Calculated properties

Crystal & Symmetry & Functional & Result \\
\hline
YPbPO & P4/mmm & PBE & unit cell volume 83.92 Å³; number of atoms in the cell 4; volume per atom 20.98 Å³ \\
ErFeO₃ orthoferrite & - & BLYP & unit cell volume 231.2 Å³; number of formula units Z 4 \\
Na2Au6Zn11 & R-3m & r2SCAN & unit cell volume (hexagonal axes) 958.7 Å³; number of formula units Z 3 \\
CsAgMnBr4 & P21/m & r2SCAN+U+rVV10 & volume of the conventional unit cell (14 atoms) 450.5 Å³ \\
Pd₁₆AgAu & C2/m & GFN1-xTB (tight binding) & cell volume V (Z = 2) 582.3 Å³; volume per atom 16.18 Å³ \\
Al₃GaO₆ & R3 & MACE-MPA-0+D3(BJ) (machine-learned potential) & cell volume (hexagonal axes, 30 atoms) 266.1 Å³ \\
InGaAsN & Pmm2 & PBE & conventional cell volume 79.55 Å³; number of atoms in the cell 4; volume per atom 19.89 Å³ \\
Sc₆Zn₅Sn & Cmmm & PET-MAD-S 1.6 (machine-learned potential) & unit-cell volume (Z = 2) 461.5 Å³ \\
Ca3AsFBr2 & P4/mmm & TM & unit cell volume (Z = 1) 188.7 Å³ \\
Rb2HOCl & P21/m & r2SCAN+D3(BJ)-ATM & conventional cell volume (Z = 2) 236.7 Å³ \\
Ir2InSn & P4/mmm & LAK & volume of the unit cell (4 atoms) 69.90 Å³ \\
TaVO4 & P-421m & r2SCAN+U & unit-cell volume (Z = 2) 133.1 Å³ \\